First-principles data

* tetragonal F7 Rb3 Se1 (P4/mbm): r2SCAN cell volume 399.7 Å³, number of formula units Z 2
* monoclinic Ag3 Cu3 Pt2 (C2/m): r2SCAN unit cell volume (16 atoms) 236.5 Å³
* Li6B5 (P-6m2): PBE unit cell volume 109.0 Å³, number of atoms in the cell 11
* W2As3 (C2/m): PET-OMAD-S (machine-learned potential) cell volume (Z = 4) 342.6 Å³